Calculated properties

NiGa(BO₃)₂ (#2), at a temperature of 600 K by r2SCAN+U => median mean free path Λ of thermal energy carriers 15 nm, median group speed of heat-conducting phonon modes 4.2 km/s, median relaxation time τ of the heat carriers 2.9 ps
CrAu₄(121) (#87), terminated by CrAu₄ over CrAu₄ by r²SCAN => scalar surface stress ½ Tr f (positive if tensile) 2.6 N/m
Y₄RuPt (#15) by r²SCAN => elastic constant C11 91.0 GPa, elastic constant C12 45.7 GPa, elastic constant C13 49.1 GPa, elastic constant C22 94.2 GPa, elastic constant C23 41.1 GPa, elastic constant C33 113 GPa
Sr4Zn3Al (Pmm2) by r²SCAN => Sr 4d contribution to N(E_F) in states per eV per Sr atom 0.85, Zn 3d contribution to N(E_F) in states per eV per Zn atom 0.008, Al 3p contribution to N(E_F) in states per eV per Al atom 0.76